Computed values

compound & symmetry & functional & result \\
\hline
D022 NbAl$_{3}$ & - & PBEsol & unit-cell volume (Z = 2) 125.2 Å³ \\
HfTiPt$_{4}$Zn$_{2}$ intermetallic & P4/mmm, #123 & PBEsol & conventional cell volume 120.2 Å³; number of atoms in the cell 8; volume per atom 15.02 Å³ \\
sodium aluminum telluride NaAlTe$_{2}$ & P-3m1, #164 & LDA & cell volume V (4 atoms) 102.9 Å³ \\
cubic SrF$_{2}$ & - & PBEsol+D3(BJ) & unit cell volume (Z = 4) 187.7 Å³ \\
C$_{4}$H$_{9}$N$_{5}$ & C2/c, #15 & r2SCAN+D3(BJ) & volume of the unit cell 1215 Å³; number of formula units Z 8 \\
V$_{6}$CuAg$_{3}$ intermetallic & Amm2, #38 & PBEsol & volume of the unit cell 279.2 Å³; number of atoms in the cell 20 \\
hafnium zirconium titanium oxide HfZrTi$_{2}$O$_{8}$ & C222, #21 & SevenNet-0+D3(BJ) (machine-learned potential) & unit cell volume 311.6 Å³; number of formula units Z 2 \\
SnGe$_{7}$P$_{16}$ & P2/m, #10 & r2SCAN & cell volume V (48 atoms) 1105 Å³ \\
calcium silver bismuth oxide Ca$_{2}$AgBiO$_{4}$ & Pmc2$_{1}$, #26 & PBE & unit cell volume 240.4 Å³; number of atoms in the cell 16; volume per atom 15.02 Å³ \\
MgSn$_{5}$ intermetallic & P-62m, #189 & r2SCAN & volume of the unit cell 155.2 Å³; number of atoms in the cell 6; volume per atom 25.87 Å³ \\
La$_{8}$GeTe$_{4}$S$_{3}$ & R-3m, #166 & r2SCAN+rVV10 & cell volume V (hexagonal axes, 48 atoms) 1444 Å³; volume per atom 30.08 Å³ \\
sodium neodymium selenide NaNdSe$_{2}$ & R-3m, #166 & PET-OMat-S (machine-learned potential) & unit-cell volume (hexagonal axes, 12 atoms) 334.6 Å³; volume per atom 27.88 Å³ \\